DFT results

Formula & Space group & Method & DOS at the Fermi level [per eV per atom] \\
\hline
Zr2GeAs & R-3m & r2SCAN meta-GGA & 0.42 \\
YPd4Au3O12 & Im-3, cubic & r2SCAN meta-GGA & 0.43 \\
ZrTa2Ru3 & P4/mmm & r2SCAN meta-GGA & 0.65 \\
FeCo4Ge & C2/m, monoclinic & r2SCAN meta-GGA & 0.72 \\
HfPtSi2 & Cmcm, orthorhombic & r2SCAN meta-GGA & 0.15 \\
Cu4Au5Ga2 & C2/m & r2SCAN meta-GGA & 0.27 \\
InHfS2 & P3m1, trigonal & r²SCAN+rVV10 & 0.41 \\
Gd3PdAl3Ge2 & P-62m, hexagonal & r2SCAN meta-GGA & 0.37 \\
Rh7Pd & Fm-3m, cubic & r2SCAN meta-GGA & 1.48 \\
La2Ir4ZnSn3 & P-4m2, tetragonal & r2SCAN meta-GGA & 0.64 \\
Ba2Rh3 & Fdd2, orthorhombic & r2SCAN meta-GGA & 0.91 \\
In4Sn5Bi & P4/mmm, tetragonal & r2SCAN meta-GGA & 0.46 \\
Y10PtAl3 & P6_3/mmc, hexagonal & r2SCAN meta-GGA & 0.74 \\
CaVOSe2 & C2/m & r2SCAN meta-GGA & 0.14 \\
AgInSe2 & R-3m & r2SCAN meta-GGA & 0.15 \\
La2Fe & C2/m, monoclinic & r2SCAN meta-GGA & 0.95 \\
Ca4Cu3Ga & Pmm2 & r2SCAN meta-GGA & 0.60 \\
Ca2PdScO6 & P2_1/c, monoclinic & r2SCAN meta-GGA & 0.47 \\
Zr2GaN & R3m, rhombohedral & r2SCAN meta-GGA & 0.37 \\
K2ScTe3O12 & R-3m, rhombohedral & r2SCAN meta-GGA & 0.30 \\
Ni8Sn & I4/mmm, tetragonal & r2SCAN meta-GGA & 1.03 \\
SrMgN & Cmcm, orthorhombic & r²SCAN+rVV10 & 0.29 \\
TaFe5Pt6 & Cmmm & r2SCAN meta-GGA & 0.53 \\
NiAl14 & P4_2/mnm, tetragonal & r2SCAN meta-GGA & 0.40 \\
Ni4PtGa & Imma & r2SCAN meta-GGA & 0.87 \\
Y6RuCu5 & Cmmm, orthorhombic & r2SCAN meta-GGA & 0.68 \\
ScCoNiAl & F-43m, cubic & r2SCAN meta-GGA & 0.37 \\
TiCu2Zn4 & Cmmm, orthorhombic & r2SCAN meta-GGA & 0.32 \\
Pt6AuZn5 & Immm, orthorhombic & r2SCAN meta-GGA & 0.24 \\
Ag2NiCr3Se8 & R-3m, rhombohedral & r2SCAN meta-GGA & 0.32 \\
ScTe & Fm-3m & r²SCAN+rVV10 & 0.73 \\
Cr4GaGeC2 & P-6m2 & r2SCAN meta-GGA & 0.53 \\